Calculated properties

orthorhombic ScPtIn4 (Cmcm) was studied in r2SCAN, where its ε_2^inter(0.5 eV) equals 72, its ε_2^inter(0.75 eV) equals 58, its ε_2^inter(1 eV) equals 38, its ε_2^inter(1.25 eV) equals 36, its ε_2^inter(1.5 eV) equals 32 and its ε_2^inter(2 eV) equals 32.

orthorhombic La3Rh2Ag2Si4 (Immm) was studied in r2SCAN, where its ε_2^inter(0.5 eV) equals 52, its ε_2^inter(0.75 eV) equals 27, its ε_2^inter(1 eV) equals 27, its ε_2^inter(1.25 eV) equals 19, its ε_2^inter(1.5 eV) equals 15 and its ε_2^inter(2 eV) equals 13.

orthorhombic ScSn3 (Cmcm) was studied in r2SCAN, where its ε_2^inter(0.5 eV) equals 73, its ε_2^inter(0.75 eV) equals 64, its ε_2^inter(1 eV) equals 57, its ε_2^inter(1.25 eV) equals 50, its ε_2^inter(1.5 eV) equals 40 and its ε_2^inter(2 eV) equals 28.

hexagonal LaPtAs (P63/mmc) was studied in r2SCAN, where its ε_2^inter(3 eV) equals 13 and its ε_2^inter(5 eV) equals 8.8.

Within r2SCAN, Cu2Au (Pnma) is found to have an ε_2^inter(3 eV) of 7.5 and an ε_2^inter(5 eV) of 5.0.

Sr2Ni2Zn (C2/c) was studied in r2SCAN, where its ε_2^inter(0.5 eV) equals 65, its ε_2^inter(0.75 eV) equals 37, its ε_2^inter(1 eV) equals 27, its ε_2^inter(1.25 eV) equals 23, its ε_2^inter(1.5 eV) equals 19 and its ε_2^inter(2 eV) equals 13.

orthorhombic Y2SbSe (Pmmn) was studied in r2SCAN+rVV10, where its ε_2^inter(0.5 eV) equals 13, its ε_2^inter(0.75 eV) equals 3.5, its ε_2^inter(1 eV) equals 1.8, its ε_2^inter(1.25 eV) equals 1.8, its ε_2^inter(1.5 eV) equals 2.1 and its ε_2^inter(2 eV) equals 4.0.

Within r2SCAN, orthorhombic Mg5Pd6Si (Cmmm) is found to have an ε_2^inter(3 eV) of 7.2 and an ε_2^inter(5 eV) of 4.9.

tetragonal La2Ir3AuSn4 (P-4m2) was studied in r2SCAN, where its ε_2^inter(0.5 eV) equals 71, its ε_2^inter(0.75 eV) equals 53, its ε_2^inter(1 eV) equals 33, its ε_2^inter(1.25 eV) equals 25, its ε_2^inter(1.5 eV) equals 14 and its ε_2^inter(2 eV) equals 13.

monoclinic La4Pd2Ag5 (P2/m) was studied in r2SCAN, where its ε_2^inter(0.5 eV) equals 84, its ε_2^inter(0.75 eV) equals 44, its ε_2^inter(1 eV) equals 36, its ε_2^inter(1.25 eV) equals 25, its ε_2^inter(1.5 eV) equals 19 and its ε_2^inter(2 eV) equals 11.

Within r2SCAN, tetragonal Ca2Rh5Ga2Sn (P4/mbm) is found to have an ε_2^inter(3 eV) of 9.4 and an ε_2^inter(5 eV) of 8.3.

Within r2SCAN+rVV10, rhombohedral Sr4AuBi2 (R-3m) is found to have an ε_2^inter(0.5 eV) of 9.2, an ε_2^inter(0.75 eV) of 12, an ε_2^inter(1 eV) of 8.9, an ε_2^inter(1.25 eV) of 3.1, an ε_2^inter(1.5 eV) of 4.1 and an ε_2^inter(2 eV) of 6.2.